| Formula | Space group | System | Theory | Phonon frequency below which 50% of the heat is carried [cm⁻¹] | Phonon frequency below which 90% of the heat is carried [cm⁻¹] |
|---|---|---|---|---|---|
| Cu4ZnFeGe2S8 | Amm2 | for T = 600 K | r²SCAN | 40 | 73 |